First-principles data

C15b MgCu₄Sn, (111) surface plane; RPBE; adsorption energy of atomic hydrogen at the GGA-RPBE level -0.45 eV
Fe₂Co₃ (I4/mmm), (110) surface plane; RPBE; adsorption energy of atomic hydrogen at the GGA-RPBE level -0.45 eV